rhombohedral CaHfN₂ (R3̄m) | r2SCAN, of the electrons alone, at long wavelengths | refractive index: 2.845 | birefringence: 0.262
LaPO4 (P21/c) | revPBE+D3 (remark: of the electrons alone, at long wavelengths) | refractive index: 1.89 | birefringence: 0.0636; vs measured: refractive index 1.84 (monazite, at 589 nm, greatest principal value)
TiPo3O8 (Ia-3) | HSEsol, of the electrons alone, at long wavelengths | refractive index: 2.428 | birefringence: 0.000
α-cuprous azide | r²SCAN (remark: of the electrons alone, at long wavelengths) | refractive index: 2.33 | birefringence: 0.964
Cu3CdTi4O12 (Im-3) | PBE+D3 (remark: of the electrons alone, at long wavelengths) | refractive index: 3.28 | birefringence: 0.000
BN (F-43m) | r²SCAN | refractive index: 2.111; vs measured: refractive index 2.117 (cubic (zincblende), at 589 nm, 300 K)
Pb5(PO4)3Cl (P63/m) | revPBE (remark: of the electrons alone, at long wavelengths) | refractive index: 2.03 | birefringence: 0.0122; vs measured: refractive index 2.06 (pyromorphite, at 589 nm, mean index), size of the birefringence 0.011 (pyromorphite, at 589 nm)
trigonal CaLa₄Ti₄O₁₅ (P3̄c1) | PBEsol, of the electrons alone, at long wavelengths | refractive index: 2.474 | birefringence: 0.130